Task: estimate the PBE+U result for rhombohedral InCrO3 (space group R3c, no. 161).
Answer: unit cell volume (hexagonal axes) 345.1 Å³ and number of formula units Z 6

Task: estimate the TM result for orthorhombic Sc4N (space group Cmce, no. 64).
Answer: unit cell volume 390.3 Å³ and number of atoms in the cell 20

Task: estimate the optPBE-vdW result for ZrMn6GaSi5 (space group P-6m2).
Answer: unit cell volume 172.5 Å³ and number of atoms in the cell 13

Task: estimate the DFT-LDA result for rhombohedral hafnium(IV) selenide (space group R-3m, no. 166).
Answer: unit cell volume (hexagonal axes, 9 atoms) 216.8 Å³

Q: What does r2SCAN+rVV10 give for tetragonal BiOI (space group P4/nmm)?
A: The unit cell volume (6 atoms) is 147.1 Å³.

Q: What does rVV10 give for orthorhombic SnH3Cl (space group Cmc2_1, no. 36)?
A: The unit cell volume (20 atoms) is 338.6 Å³.

Task: estimate the GFN1-xTB (tight binding) result for SnSi7 (space group R3m).
Answer: unit cell volume (hexagonal axes, 24 atoms) 553.0 Å³

Task: estimate the r2SCAN+SOC result for Cd2HgZn3Te6 (space group P3m1).
Answer: unit cell volume 381.8 Å³ and number of atoms in the cell 12

Q: What does r2SCAN meta-GGA give for orthorhombic Fe5Ir (space group Cmmm, no. 65)?
A: The unit cell volume is 148.3 Å³ and the number of atoms in the cell is 12.

Task: estimate the PET-OMat-S (machine-learned potential) result for MgSrZnN2 (space group I4mm).
Answer: unit cell volume (10 atoms) 166.0 Å³ and volume per atom 16.60 Å³

Task: estimate the r2SCAN meta-GGA result for InGeSb (space group Cm).
Answer: unit cell volume (12 atoms) 299.2 Å³

Task: estimate the r2SCAN meta-GGA result for trigonal Hg2SSe (space group P3m1, no. 156).
Answer: unit cell volume 446.5 Å³ and number of formula units Z 4

Q: What does PET-OMat-S (machine-learned potential) give for cubic ScPt2In (space group Fm-3m, no. 225)?
A: The unit cell volume (Z = 4) is 287.7 Å³.

Task: estimate the SevenNet-l3i5 (machine-learned potential) result for tetragonal FeCu (space group P4/mmm, no. 123).
Answer: unit cell volume (2 atoms) 23.83 Å³

Q: What does MS2 give for tetragonal ordered In0.5Al0.5P (space group P-4m2, no. 115)?
A: The unit cell volume is 91.45 Å³ and the number of atoms in the cell is 4.

Task: estimate the DFT (PBEsol) result for BN (space group Fm-3m).
Answer: unit cell volume (Z = 4) 42.28 Å³ and volume per atom 5.285 Å³

Task: estimate the DFT (PBE) result for CdI2-type nickel ditelluride.
Answer: unit cell volume (Z = 1) 69.73 Å³

Q: What does r2SCAN meta-GGA give for monoclinic copper(II) hydroxyfluoride (space group P2_1/c, no. 14)?
A: The unit cell volume (Z = 4) is 156.5 Å³ and the volume per atom is 9.780 Å³.

Q: What does DFT (PBE) give for Y2GeIBr (space group P3m1)?
A: The unit cell volume is 170.7 Å³ and the number of atoms in the cell is 5.

Task: estimate the HSE06 hybrid DFT result for tetragonal ordered Mg0.5Hg0.5SnP2 (space group I-4, no. 82).
Answer: unit cell volume (16 atoms) 401.9 Å³

Task: estimate the DFT (PBEsol) result for orthorhombic Hf2VTa6C6 (space group Immm, no. 71).
Answer: unit cell volume 388.7 Å³ and number of formula units Z 2

Q: What does DFT (PBEsol) give for NiAs-type BaO (space group P63/mmc)?
A: The unit cell volume (Z = 2) is 79.44 Å³ and the volume per atom is 19.86 Å³.

Task: estimate the DFT (PBEsol) result for cubic TiTaW2 (space group F-43m, no. 216).
Answer: unit cell volume (Z = 4) 256.8 Å³ and volume per atom 16.05 Å³

Q: What does SevenNet-0+D3(BJ) (machine-learned potential) give for cubic LaSeCl (space group F-43m, no. 216)?
A: The unit cell volume (Z = 4) is 330.9 Å³ and the volume per atom is 27.58 Å³.

Q: What does optB88-vdW give for tetragonal EuIr2Si2 (space group I4/mmm, no. 139)?
A: The unit cell volume is 173.3 Å³ and the number of atoms in the cell is 10.

Task: estimate the HSEsol result for Mg4Be3ZnH16 (space group Pm).
Answer: unit cell volume 217.4 Å³, number of formula units Z 1 and volume per atom 9.060 Å³

Q: What does r2SCAN+rVV10 give for BiTeSe (space group C2/m)?
A: The unit cell volume (12 atoms) is 394.4 Å³ and the volume per atom is 32.87 Å³.

Task: estimate the r2SCAN meta-GGA result for Mo2AsP (space group Pmc21).
Answer: unit cell volume (8 atoms) 123.4 Å³

Q: What does rev-vdW-DF2 give for tetragonal Pb2TeS (space group P4/mmm, no. 123)?
A: The unit cell volume is 129.0 Å³ and the number of formula units Z is 1.

Task: estimate the PET-OMat-S (machine-learned potential) result for diopside (CaMgSi2O6) (space group C2/c).
Answer: unit cell volume 457.0 Å³ and number of atoms in the cell 40

Task: estimate the r2SCAN meta-GGA result for monoclinic monopotassium phosphate (space group Cc, no. 9).
Answer: unit cell volume (Z = 4) 387.2 Å³ and volume per atom 12.10 Å³

Q: What does DFT-LDA give for SnPb3Se4 (space group Pm-3m)?
A: The unit cell volume is 217.0 Å³ and the number of atoms in the cell is 8.